With Meep, on r2SCAN, we obtain for A15 Nb3Sn (Pm-3n) a polarization contrast ratio of the wire grid at a wavelength of 193 nm of 22.1 dB and a WGP transmittance T at λ = 193 nm of 32 %.